DFT results

Mo$_2$B(001) [I4/mcm]/Pd(100) [Fm$\bar{3}$m] by r2SCAN+rVV10 -> work of separation 5.52 J/m², shortest distance across 2.60 Å, contact potential -0.20 eV
In4 P4 S1 Zn1 in R3m, no. 160, (11$\bar{2}$0)-oriented surface by r2SCAN+rVV10 -> surface energy 0.78 J/m²
C14H6Dy2K2O18 in P-1 by r2SCAN+rVV10 -> elastic constant (C24) 1.1 GPa, elastic constant (C25) 1.0 GPa, elastic constant (C26) 2.3 GPa, elastic constant (C34) 5.0 GPa, elastic constant (C35) 14.9 GPa, elastic constant (C36) 0.0 GPa
Cd3Hg2SeTe4 in R3m, neutral Cd vacancy (next to 4 Te), 40-atom cell, from the pure elements by r2SCAN+rVV10 (remark: doubtful: it includes the strain energy of another functional's geometry) -> defect formation energy 2.52 eV
Y3TcO7 in C2221 by r²SCAN -> field gradient Vzz (Tc) -9.92 ×10²¹ V/m², field gradient's asymmetry (Tc) 0.29, quadrupole coupling size (Tc) 30.9 MHz, highest NQR line (Tc) 5.12 MHz
BaScSiF in P4/nmm, -1.5% biaxial strain in the (100) plane by r²SCAN -> lowest optical phonon at the zone centre (negative if imaginary) 65.30 cm⁻¹
CsTlAgCl4 in Cmcm by r2SCAN+rVV10 -> states at the Fermi level 0.38 per eV per atom
Ca1 Ni2 P1 Si1 in I4mm, no. 107 by r²SCAN -> daylight through a 10 nm film 48 %, width of hyperbolic range 0.00 eV, mean interband ε2 from 800 to 2500 nm 26
Ac2 Li1 O6 Tc1 in P2$_1$/c, no. 14 by r²SCAN -> field gradient Vzz (Tc) -11.1 ×10²¹ V/m², field gradient's asymmetry (Tc) 0.11, quadrupole coupling size (Tc) 34.7 MHz, highest NQR line (Tc) 5.78 MHz
Ag2 Ge1 Hg1 S2 Te2 in Fmm2, no. 42 by HISS (remark: doubtful) -> calculated smallest direct gap 0.945 eV
Ir1 Nb3 in Pm$\bar{3}$n, no. 223, Pb$_{\mathrm{Ir}}$ defect, 1 out of 8 by r²SCAN -> lattice constant a 5.173 Å, mean distance from the doped site to its 12 nearest neighbours 2.961 Å, change in volume per atom 1.404 %
C$_{14}$H$_8$ClCuN$_5$O$_4$ in Cc, no. 9 by HSE -> calculated least direct gap 3.48 eV